Computed values

Compound	Symmetry	Method	Average distance from Ti to its 14 nearest neighbors [Å]
ZrTi5AgIn	Pmm2, #25	r2SCAN	3.049